Simulation summary

Li2SnS3 (Imm2) was studied in r2SCAN, where its electron effective mass m* equals 0.38 m_e.